Simulation summary

| Compound | Space group | Functional | Remark | Result |
|---|---|---|---|---|
| PbGd<sub>2</sub>NiO<sub>5</sub> | #71 | PET-OMat-S (machine-learned potential) | - | volume of the conventional unit cell 253.8 Å³; number of formula units Z 2 |
| Cd3ZnS2Te2 | Pm | Stillinger-Weber (force field) | - | volume of the conventional unit cell (8 atoms) 222.9 Å³; volume per atom 27.87 Å³ |
| CoWAs<sub>2</sub> | #194 | DFT (PBEsol) | - | volume of the conventional unit cell (Z = 2) 116.6 Å³ |
| La<sub>5</sub>Sn<sub>3</sub> | #193 | DFT (PBEsol) | - | volume of the conventional unit cell 524.7 Å³; number of atoms in the cell 16 |
| Ba<sub>2</sub>Zn<sub>2</sub>AsSbF<sub>2</sub> | #99 | DFT (r2SCAN) | - | volume of the conventional unit cell 182.5 Å³; number of atoms in the cell 8 |
| MgSO<sub>4</sub> | #62 | DFT (r2SCAN) | - | volume of the conventional unit cell 272.9 Å³; number of atoms in the cell 24 |
| Sn<sub>3</sub>TeSe<sub>8</sub> | #166 | rVV10 | - | volume of the conventional unit cell (hexagonal axes, 36 atoms) 1001 Å³; volume per atom 27.81 Å³ |
| GaP | #166 | SevenNet-l3i5 (machine-learned potential) | - | volume of the conventional unit cell (hexagonal axes) 251.5 Å³; number of formula units Z 6 |
| Nb3Zr3VBi2 | P-62m | PET-OMat-S (machine-learned potential) | - | volume of the conventional unit cell 190.6 Å³; number of atoms in the cell 9 |
| As<sub>3</sub>Se<sub>2</sub> | #166 | PET-OMat-S (machine-learned potential) | - | volume of the conventional unit cell (hexagonal axes, 15 atoms) 338.2 Å³ |
| HfMoPtS<sub>6</sub> | #8 | r²SCAN+rVV10 | - | volume of the conventional unit cell (18 atoms) 357.1 Å³ |
| Ga<sub>3</sub>AlP<sub>3</sub>N | #25 | DFT (PBEsol) | - | volume of the conventional unit cell (Z = 1) 139.0 Å³ |
| BiAs7O12 | P1 | r²SCAN+D3(BJ) | - | volume of the conventional unit cell 305.5 Å³; number of formula units Z 1 |
| Mn2FeCoC4 | C2 | DFT (r2SCAN) | doubtful | volume of the conventional unit cell (Z = 2) 159.8 Å³ |
| La3Bi5O8I8 | P4mm | r²SCAN+rVV10 | - | volume of the conventional unit cell (Z = 1) 605.3 Å³ |
| In2GaAlAs4 | P3m1 | PET-OMat-S (machine-learned potential) | - | volume of the conventional unit cell 212.8 Å³; number of atoms in the cell 8 |